Simulation summary

With DFT (PBE), we obtain for tetragonal YC2 (I4/mmm) a volume of the conventional unit cell (Z = 2) of 83.76 Å³. With r2SCAN+rVV10, we obtain for LaAgSb2O5 (P21, No. 4) a conventional cell volume of 1149 Å³ and a number of formula units Z of 8. With DFT (r2SCAN), we obtain for NiAs-type zirconium monotelluride (P63/mmc, No. 194) a unit cell volume (4 atoms) of 96.44 Å³. Calculations on Tl2Te3 (Cc) with DFT (r2SCAN) yield a volume of the conventional unit cell (Z = 4) of 731.8 Å³ and a volume per atom of 36.59 Å³.